Calculated properties

Formula	Symmetry	System	Functional	Remark	Result
Er1 F1 Mo1 O4	#14	dysprosium substituting for erbium, in the growth that favours it most	r2SCAN with HSE06 band edges	-	energy of formation for net charge 0 with the electron chemical potential at the VBM -0.01 eV
HoAl3(BO3)4	R32	Mg on Ho's site, in the growth that favours it most	r2SCAN with HSE06 band edges	further charges may be stable	energy of formation for net charge 0 with the electron chemical potential at the VBM 1.65 eV; energy of formation for net charge -1 with the electron chemical potential at the VBM 3.03 eV
ScInO3	R-3	Sc vacancy, in the growth that favours it most	r2SCAN with HSE06 band edges	further charges may be stable	energy of formation for net charge +3 with the electron chemical potential at the VBM 2.67 eV; energy of formation for net charge +2 with the electron chemical potential at the VBM 3.31 eV; energy of formation for net charge +1 with the electron chemical potential at the VBM 4.50 eV; energy of formation for net charge 0 with the electron chemical potential at the VBM 6.23 eV; energy of formation for net charge -1 with the electron chemical potential at the VBM 7.63 eV; energy of formation for net charge -2 with the electron chemical potential at the VBM 9.11 eV
As2 Zn1	#96	carbon substituting for arsenic, site 8b at 0.0 0.98 0.87, in the growth that favours it most	r2SCAN with HSE06 band edges	-	energy of formation for net charge 0 with the electron chemical potential at the VBM 3.31 eV; energy of formation for net charge -1 with the electron chemical potential at the VBM 3.36 eV
ordered Mg0.5Zn0.5Se	#160	aluminum substituting for magnesium, in the growth that favours it most	r2SCAN+rVV10 with HSE06 band edges	-	energy of formation for net charge +1 with the electron chemical potential at the VBM -1.97 eV; energy of formation for net charge 0 with the electron chemical potential at the VBM 0.76 eV; energy of formation for net charge -1 with the electron chemical potential at the VBM 4.18 eV
PdSO4	C2/c	N on O's site, site 8f at 0.17 0.06 0.79, in the growth that favours it most	r2SCAN with HSE06 band edges	-	energy of formation for net charge +1 with the electron chemical potential at the VBM 2.81 eV; energy of formation for net charge 0 with the electron chemical potential at the VBM 3.27 eV; energy of formation for net charge -1 with the electron chemical potential at the VBM 5.42 eV
Al1 Cu1 Hg2 Se4	#82	selenium monovacancy, in the growth that favours it most	r2SCAN+rVV10 with HSE06 band edges	further charges may be stable	energy of formation for net charge +2 with the electron chemical potential at the VBM 1.10 eV; energy of formation for net charge 0 with the electron chemical potential at the VBM 1.42 eV; energy of formation for net charge -1 with the electron chemical potential at the VBM 2.60 eV; energy of formation for net charge -2 with the electron chemical potential at the VBM 3.48 eV
B1 Cl1 O7 Tm4	#14	boron monovacancy, in the growth that favours it most	r2SCAN with HSE06 band edges	-	energy of formation for net charge +2 with the electron chemical potential at the VBM 1.64 eV; energy of formation for net charge +1 with the electron chemical potential at the VBM 2.17 eV; energy of formation for net charge 0 with the electron chemical potential at the VBM 3.60 eV; energy of formation for net charge -1 with the electron chemical potential at the VBM 5.63 eV; energy of formation for net charge -2 with the electron chemical potential at the VBM 8.98 eV; energy of formation for net charge -3 with the electron chemical potential at the VBM 11.52 eV